First-principles data

r2SCAN run on BaZnSi in P6₃/mmc, No. 194 finished: ħω_max = 36 meV
r2SCAN run on CaGe3 in I4/mmm finished: ħω_max = 28 meV